Compound, Symmetry, Case, Method, Remark, Defect formation energy [eV]
Ba3Zr2TaO9, P-3m1, "neutral Zr-on-Ba antisite (site 2 of 2), 30-atom cell, from the pure elements", MACE-MPA-0 (machine-learned potential), -, 3.30
benitoite-type BaO9Si3Ti, -, "neutral silicon vacancy, Si-rich", r²SCAN, -, 12.65
LaCoAs2, I4/mmm, "neutral Co vacancy, 32-atom cell, from the pure elements", HSE06, doubtful: it includes the strain energy of another functional's geometry, -0.16
CuLaMg, P-62m, "neutral copper vacancy (9-fold site), 27-atom host supercell, chemical potentials taken from the elemental phases", r2SCAN+SOC, doubtful: it includes the strain energy of another functional's geometry, 0.71
InGa6P7, R3m, "neutral Ga vacancy (site 6 of 6), 42-atom cell, from the pure elements", GGA-PBEsol, doubtful, 4.29
CGe7, P-43m, "neutral germanium vacancy (next to 1 C), 32-atom supercell, C-rich conditions", MACE-MPA-0 (machine-learned potential), -, 1.43
In3N5Sc2, R3m, "neutral indium vacancy (site 1 of 3), 30-atom host supercell, chemical potentials taken from the elemental phases", r2SCAN+D3(BJ)-ATM, -, 6.49
Mo3Se8W, P-6m2, "neutral selenium vacancy, Se-rich", HSE06+D3, -, 3.40
As7Ga8Sb, Pm, "neutral gallium vacancy (site 2 of 8), 32-atom host supercell, chemical potentials taken from the elemental phases", GGA-PBEsol, doubtful, 2.62
Ag6NbS8Ta, P-4m2, "neutral silver vacancy (site 3 of 3), 32-atom host supercell, chemical potentials taken from the elemental phases", r2SCAN+D3(BJ), -, 1.06
Ti2RuPt5, Pbam, "neutral Pt-on-Ru antisite, 32-atom cell, from the pure elements", HSE06, doubtful: it includes the strain energy of another functional's geometry, -0.61
InGa3P2Sb2, P-4m2, "neutral In-on-Ga antisite (next to 4 Sb), 32-atom cell, from the pure elements", HSE06, doubtful: it includes the strain energy of another functional's geometry, 0.39
MnCoGa2, P4/mmm, "neutral Mn vacancy, 32-atom cell, from the pure elements", GGA-PBEsol, -, 0.67
Al3Ni2Ru, P-3m1, "neutral aluminum vacancy (next to 5 Ni and 3 Ru), 36-atom host supercell, chemical potentials taken from the elemental phases", r²SCAN, -, 2.74
Ca3In12Y, P4/mmm, "neutral indium vacancy (site 2 of 5), 32-atom host supercell, chemical potentials taken from the elemental phases", HSE06, doubtful: it includes the strain energy of another functional's geometry, 0.98
Zr3TiSb2As2, P3m1, "neutral Ti-on-Sb antisite (next to 3 Ti and 3 Zr), 32-atom cell, from the pure elements", AM05, doubtful: it includes the strain energy of another functional's geometry, 3.72
CuIrSrZn, R3m, "neutral iridium on the zinc site, 32-atom host supercell, chemical potentials taken from the elemental phases", HSE06, doubtful: it includes the strain energy of another functional's geometry, 0.12
Cd6HgTe7, R3m, "neutral tellurium vacancy (site 3 of 7), 42-atom host supercell, chemical potentials taken from the elemental phases", GGA-PBEsol, -, 2.54
Au2GdSi2, P4/nmm, "neutral silicon vacancy (5-fold site), 30-atom host supercell, chemical potentials taken from the elemental phases", r²SCAN, doubtful: it includes the strain energy of another functional's geometry, 1.00
Hf5N4Ti2Zr, P1, "neutral titanium vacancy, 36-atom host supercell, chemical potentials taken from the elemental phases", HSE06, doubtful: it includes the strain energy of another functional's geometry, 3.88
Sr2Cu3NiAs4, P-4m2, "neutral Ni-on-Cu antisite (4-fold site), 30-atom cell, from the pure elements", r²SCAN, -, -0.14
Ag5Ga6O12, Pmmn, "neutral oxygen vacancy, O-rich", r²SCAN, -, 1.03
GaSn3Sr2Zn4, P-4m2, "neutral strontium vacancy, 30-atom host supercell, chemical potentials taken from the elemental phases", GGA-PBEsol, -, 2.97
BaO12Sr3Ti4, P4/mmm, "neutral barium vacancy, Ba-rich", r²SCAN, -, 9.14
Ca3In2O12Si3 garnet, -, "neutral calcium vacancy, Ca-rich", r²SCAN, -, 10.70
NTi3Zn3, Fd-3m, "neutral nitrogen vacancy, N-rich", r²SCAN, -, 4.77
MgPbSe2, P-1, "neutral F interstitial, 32-atom cell, from the pure elements", LDA, doubtful: it includes the strain energy of another functional's geometry, -2.88
AlB2-type MnB2, P6/mmm, "neutral Mn vacancy, Mn-rich", r²SCAN, -, 1.54
Ca2Se4SrY, P2/m, "neutral native strontium interstitial, 32-atom host supercell, chemical potentials taken from the elemental phases", AM05, doubtful: it includes the strain energy of another functional's geometry, 3.73
Mo3Se4TaTe4, Cm, "neutral molybdenum vacancy (site 1 of 3), 24-atom host supercell, chemical potentials taken from the elemental phases", rVV10, -, 3.07
BaNiS2, P4/nmm, "neutral barium vacancy, Ba-rich", r²SCAN, -, 6.26
CrAsSe, P213, "neutral H interstitial, 24-atom cell, from the pure elements", GGA-PBEsol, -, 0.52